Crystal	Space group	Method	Result
triclinic AgIn8(PF6)7F6	No. 1	r2SCAN	cell volume V 1031 Å³; number of formula units Z 1
orthorhombic Mg3BeO4	No. 36	HSE06	cell volume V 565.1 Å³; number of atoms in the cell 64
rhombohedral Cm2SeF4	No. 166	r2SCAN	cell volume V (hexagonal axes) 329.1 Å³; number of atoms in the cell 21
L21 Ni2TaAl	-	RPBE	cell volume V 219.0 Å³; number of atoms in the cell 16
orthorhombic Rb6Te2Se	No. 71	PBEsol	cell volume V 850.6 Å³; number of formula units Z 2; volume per atom 47.26 Å³
monoclinic TlMnNpS4	No. 11	r2SCAN	cell volume V 341.6 Å³; number of atoms in the cell 14
PbGe4O9	C2	PBEsol	cell volume V 357.0 Å³; number of atoms in the cell 28
trigonal SrVAsO6	No. 149	r2SCAN+rVV10	cell volume V (9 atoms) 112.6 Å³
tetragonal La5Pd2Au	No. 140	r2SCAN	cell volume V 908.8 Å³; number of formula units Z 4
monoclinic SiH2(NH2)I	No. 12	r2SCAN+D4	cell volume V (28 atoms) 420.0 Å³; volume per atom 15.00 Å³
hexagonal Ni3GaBi	No. 187	LDA	cell volume V (Z = 1) 73.38 Å³
tetragonal BCl	No. 137	LDA	cell volume V (Z = 8) 308.6 Å³